{"formula": "LaRhH5", "sg": "Immm", "xc": "r²SCAN+rVV10", "calculated band gap [eV]": 0.00}
{"formula": "trigonal ZnMn₂Na₃P₃", "sg": "P3m1, no. 156", "xc": "r²SCAN+rVV10", "net magnetic moment [μB/atom]": 0.00}
{"formula": "YC", "sg": "Pnma", "xc": "r²SCAN", "formation energy [eV/atom]": -0.31}
{"formula": "cubic PtCa₂", "sg": "Fm3̄m, no. 225", "xc": "phonons alone in PBEsol, at 300 K", "mean free path of electrons at 300 K [nm]": 35.8}